Simulation summary

Sc3RhB2 in Pmmm
functional: DFT (r2SCAN)
remark: the magnetic order is undecided
highest magnetic moment on any atom: 0.68 Bohr magnetons
spontaneous magnetization: 0.05 T
modulus of the electron spin polarization P(E_F): 15 %

intermetallic La₅RhGa₂ in I4/mcm
functional: r²SCAN+rVV10
highest magnetic moment on any atom: 0.08 Bohr magnetons
spontaneous magnetization: 0.00 T
modulus of the electron spin polarization P(E_F): 0.00 %
energy change from FM to the most stable non-FM ordering: -10 meV per magnetic atom